Nb2CoRh (P4/mmm)
functional: r2SCAN
elastic shear modulus: 62.4 GPa
elastic modulus (E): 170 GPa
Poisson's ratio: 0.36
mass density: 9.59 g/cc
bulk modulus (K): 200 GPa
elastic anisotropy index Aᵁ: 1.1

Zr5Nb2 (I4/mmm)
functional: r2SCAN
spectral extent of optical hyperbolicity: 0.00 eV
mean ε2 over 800–2500 nm (interband only, no Drude term): 44